Calculated properties

CaLa3In4 (P4/mmm) by r²SCAN (remark: metallic, and in good metals electrons carry most of the heat) -> bulk-to-shear modulus ratio 2.30, longitudinal wave velocity 3.45 km s⁻¹, shear wave velocity 1.81 km s⁻¹, Debye-averaged speed of sound 2.03 km s⁻¹, Debye temperature (ΘD) 194 K, κph,min 0.41 W/(m·K)
Pd9AgBi2 (P4/mmm) by r²SCAN (remark: metallic, and in good metals electrons carry most of the heat) -> bulk-to-shear modulus ratio 3.75, longitudinal wave velocity 4.02 km s⁻¹, shear wave velocity 1.78 km s⁻¹, Debye-averaged speed of sound 2.01 km s⁻¹, Debye temperature (ΘD) 235 K, κph,min 0.65 W/(m·K)
AgBi5Se8 (F-43m) by r2SCAN+rVV10 -> bulk-to-shear modulus ratio 7.92, longitudinal wave velocity 2.97 km s⁻¹, shear wave velocity 0.98 km s⁻¹, Debye-averaged speed of sound 1.11 km s⁻¹, Debye temperature (ΘD) 105 K, κph,min 0.28 W/(m·K)
Fe2Rh3Pt3 (Pmmm) by r²SCAN (remark: metallic, and in good metals electrons carry most of the heat) -> bulk-to-shear modulus ratio 2.06, longitudinal wave velocity 5.26 km s⁻¹, shear wave velocity 2.86 km s⁻¹, Debye-averaged speed of sound 3.19 km s⁻¹, Debye temperature (ΘD) 393 K, κph,min 1.0 W/(m·K)